Simulation summary

| formula | space group | functional | conventional cell volume (Z = 2) [Å³] | volume per atom [Å³] |
|---|---|---|---|---|
| N1 Sc4 Se3 | #65 | r2SCAN+D3(BJ) | 283.9 | 17.74 |